Computed values

| Compound | Symmetry | System | Functional | Remark | Result |
|---|---|---|---|---|---|
| germanium | - | lithium interstitial migration, +1 charge state | r2SCAN | - | migration barrier (in all three dimensions) 0.47 eV |
| α-quartz germanium dioxide | P3121 | fluorine interstitial migration, +1 charge state | HSE06 | - | migration barrier (along [0 0 1]) 1.45 eV |
| bulk 2H-tungsten disulfide | - | fluorine interstitial migration, -1 charge state | RPA+ on r²SCAN's orbitals | r2SCAN's barrier changed by -0.12 eV from the smaller supercell to the larger, so it may not be converged in the cell's size; this method missed its lab check | migration barrier (within the (0 0 1) plane) 1.34 eV |
| tetragonal tin monoxide | - | carbon interstitial migration, -2 charge state | RPA+ on HSE06's orbitals | In r2SCAN a form with the displaced host atom further from the guest, or the host further rearranged, lies up to 0.8 eV below the lowest compact form; The program warned of gap_may_close; this method missed its lab check | migration barrier (within the (0 0 1) plane) 1.42 eV |